DFT results

Task: estimate the r²SCAN0 result for hexagonal Laves phase Os2Y.
Answer: unit cell volume (12 atoms) 211.2 Å³

Q: What does DFT (r2SCAN) give for hexagonal AgAsBa (P63/mmc)?
A: The unit cell volume (6 atoms) is 167.1 Å³ and the volume per atom is 27.84 Å³.

Q: What does LAK give for monoclinic AgAlSeTe (Cc)?
A: The unit cell volume (16 atoms) is 464.5 Å³ and the volume per atom is 29.03 Å³.

Task: estimate the DFT (r2SCAN) result for hexagonal GaNiTi (P-62m).
Answer: unit cell volume (Z = 3) 122.8 Å³

Task: estimate the DFT (r2SCAN) result for SrCuAl2Si (I4mm).
Answer: unit cell volume 190.3 Å³ and number of formula units Z 2

Q: What does DFT (r2SCAN) give for orthorhombic CdF8H4Mg (F222)?
A: The unit cell volume (56 atoms) is 516.8 Å³.

Task: estimate the PET-OMat-S (machine-learned potential) result for B20 NiSi (P213).
Answer: unit cell volume 91.42 Å³ and number of atoms in the cell 8

Q: What does DFT (LDA) give for trigonal Al3As2Ga3Sb4 (P3m1)?
A: The unit cell volume is 316.7 Å³ and the number of atoms in the cell is 12.

Task: estimate the DFT (LDA) result for orthorhombic AuBaLaSi3 (Amm2).
Answer: unit cell volume (Z = 4) 553.5 Å³

Task: estimate the DFT (r2SCAN) result for LuYV2O8 (I-4m2).
Answer: unit cell volume (Z = 2) 312.5 Å³

Q: What does DFT-PBE give for rhombohedral Co10CrFe4Ga5 (R-3m)?
A: The unit cell volume (hexagonal axes, 60 atoms) is 701.4 Å³.

Q: What does PET-MAD-S 1.6 (machine-learned potential) give for monoclinic Ge6Si5Sn (Pm)?
A: The unit cell volume is 270.0 Å³ and the number of atoms in the cell is 12.

Q: What does DFT (r2SCAN) give for orthorhombic GeO8SiSn2 (Pmmm)?
A: The unit cell volume is 125.2 Å³, the number of formula units Z is 1 and the volume per atom is 10.44 Å³.

Q: What does AM05 give for rhombohedral zinc germanium dinitride (R3m)?
A: The unit cell volume (hexagonal axes) is 139.9 Å³ and the number of formula units Z is 3.

Task: estimate the DFT-PBEsol result for trigonal AgCl6CoCs2 (P-3m1).
Answer: unit cell volume (Z = 1) 278.0 Å³ and volume per atom 27.80 Å³

Task: estimate the MACE-MPA-0 (machine-learned potential) result for orthorhombic O8TaV3 (Amm2).
Answer: unit cell volume (24 atoms) 315.4 Å³ and volume per atom 13.14 Å³

Task: estimate the r²SCAN+rVV10 result for ZrBi2 (C2/m).
Answer: unit cell volume 327.6 Å³ and number of formula units Z 4

Task: estimate the PBE+D3 result for tetragonal caesium superoxide.
Answer: unit cell volume 150.2 Å³ and number of atoms in the cell 6

Task: estimate the DFT (r2SCAN) result for orthorhombic Ge2MgY2 (Cmmm).
Answer: unit cell volume 232.7 Å³, number of atoms in the cell 10 and volume per atom 23.27 Å³

Q: What does DFT (r2SCAN) give for orthorhombic BaO4Sr (Cmmm)?
A: The unit cell volume is 184.4 Å³, the number of formula units Z is 2 and the volume per atom is 15.37 Å³.

Q: What does DFT (r2SCAN) give for tetragonal Hf2Pd12ScTi (I4/mmm)?
A: The unit cell volume (32 atoms) is 495.6 Å³.

Task: estimate the SevenNet-0 (machine-learned potential) result for hexagonal CoSbSr (P63/mmc).
Answer: unit cell volume 155.6 Å³ and number of atoms in the cell 6

Q: What does r²SCAN+U give for KFeF4 (Cmcm)?
A: The unit cell volume is 366.5 Å³ and the number of formula units Z is 4.

Task: estimate the r²SCAN+rVV10 result for monoclinic RhSbSe5Zr (Pm).
Answer: unit cell volume 1093 Å³ and number of formula units Z 6